Simulation summary

Within r2SCAN with HSE06 band edges, a substitutional As impurity at the S site in NaS2 (sodium tetrasulfide) (I-42d) (16e (0.12, 0.65, 0.65)) is found to have a ZPL (h⁺ capture at q = -1) of 1.74 eV, a lattice relaxation energy for hole capture by the -1 charge state of 0.56 eV, an average vibrational quantum for hole capture by a center of charge -1 of 26 meV, a HR factor S, lower limit (h⁺ capture, charge state -1) of 21.9, a classical barrier height E_b for nonradiative h⁺ capture at q = -1 of 0.61 eV and a free-to-bound emission peak (radiative hole capture, initial q = -1) of 1.18 eV. Within r2SCAN with HSE06 band edges, a Zn monovacancy in Ba2ZnSi2O7 (C2/c) is found to have a zero-phonon energy for electron capture at a centre of charge -1 of 3.57 eV, a reorganisation energy λ for electron capture by a centre of charge -1 of 1.25 eV, an average phonon energy ⟨ħω⟩ for electron trapping at a defect of charge -1 of 74 meV, a lower limit of the Huang-Rhys parameter for electron capture at q = -1 of 16.9, a classical barrier for electron capture by multiphonon emission at a center of charge -1 of 1.08 eV and a peak emission energy E_em for electron capture at charge -1 (if radiative) of 2.33 eV. A substitutional N impurity at the Se site in BiSe2 (bismuth diselenide) (C2/m) (Wyck. 4i, x/a = 0.42, y/b = 0, z/c = 0.04) was studied in r2SCAN+rVV10 with HSE06 band edges, where its zero-phonon energy for electron capture at a centre of charge 0 equals 0.50 eV, its reorganisation energy λ for electron capture by a centre of charge 0 equals 0.52 eV, its average phonon energy ⟨ħω⟩ for electron trapping at a defect of charge 0 equals 33 meV, its lower limit of the Huang-Rhys parameter for electron capture at q = 0 equals 15.8 and its classical barrier for electron capture by multiphonon emission at a center of charge 0 equals 0.00 eV. Within r2SCAN with HSE06 band edges, a Pd monovacancy in MgPd2PtO6 (Cmmm) (remark: further charges may be stable) is found to have a ZPL (h⁺ capture at q = -3) of 0.31 eV, a lattice relaxation energy for hole capture by the -3 charge state of 0.06 eV, a free-to-bound emission peak (radiative hole capture, initial q = -3) of 0.25 eV and a luminescence band width at 300 K for capture of a hole by the defect with charge -3 of 0.13 eV.